DFT results

Q: What does Boltzmann equation in r2SCAN give for BaSnGe in Pnma (temperature: 300)?
A: The isotropic average of the lattice thermal conductivity at 300 K at the r2SCAN level is 0.75 W/m·K, the lowest principal lattice thermal conductivity at 300 K from the phonon Boltzmann equation with r2SCAN force constants is 0.62 W/m·K, the ratio of κ_L in the most conductive direction to that in the least conductive at 300 K (Boltzmann transport, r²SCAN) is 1.53, the average phonon linewidth-to-frequency ratio at 300 K from the Boltzmann transport equation with r2SCAN is 2.65 % and the off-diagonal share of the lattice thermal conductivity at 300 K from r2SCAN Boltzmann transport is 13.71 %.

Task: estimate the Boltzmann equation in r2SCAN result for Ga2SiS in I-42d, #122 (temperature: 300).
Answer: isotropic average of the lattice thermal conductivity at 300 K at the r2SCAN level 13.1 W/m·K, lowest principal lattice thermal conductivity at 300 K from the phonon Boltzmann equation with r2SCAN force constants 12.69 W/m·K, ratio of κ_L in the most conductive direction to that in the least conductive at 300 K (Boltzmann transport, r²SCAN) 1.09, average phonon linewidth-to-frequency ratio at 300 K from the Boltzmann transport equation with r2SCAN 1.45 % and off-diagonal share of the lattice thermal conductivity at 300 K from r2SCAN Boltzmann transport 1.35 %

Task: estimate the Boltzmann equation in r2SCAN result for Pd6ZrO8 in Fm-3m (temperature: 300).
Answer: isotropic average of the lattice thermal conductivity at 300 K at the r2SCAN level 18.8 W/m·K, lowest principal lattice thermal conductivity at 300 K from the phonon Boltzmann equation with r2SCAN force constants 18.83 W/m·K, ratio of κ_L in the most conductive direction to that in the least conductive at 300 K (Boltzmann transport, r²SCAN) 1.00, average phonon linewidth-to-frequency ratio at 300 K from the Boltzmann transport equation with r2SCAN 0.67 % and off-diagonal share of the lattice thermal conductivity at 300 K from r2SCAN Boltzmann transport 1.54 %

Task: estimate the Boltzmann equation in r2SCAN result for Sr2EuMgSi2O8 in P21/c (temperature: 300) (remark: without scattering by spins).
Answer: isotropic average of the lattice thermal conductivity at 300 K at the r2SCAN level 1.47 W/m·K, lowest principal lattice thermal conductivity at 300 K from the phonon Boltzmann equation with r2SCAN force constants 1.40 W/m·K and ratio of κ_L in the most conductive direction to that in the least conductive at 300 K (Boltzmann transport, r²SCAN) 1.11

Q: What does Boltzmann equation in r2SCAN give for the lead platinum oxide Pb2PtO6 in Pnnm, #58 (temperature: 300) (remark: without scattering by electrons)?
A: The isotropic average of the lattice thermal conductivity at 300 K at the r2SCAN level is 7.3 W/m·K, the lowest principal lattice thermal conductivity at 300 K from the phonon Boltzmann equation with r2SCAN force constants is 6.09 W/m·K and the ratio of κ_L in the most conductive direction to that in the least conductive at 300 K (Boltzmann transport, r²SCAN) is 1.32.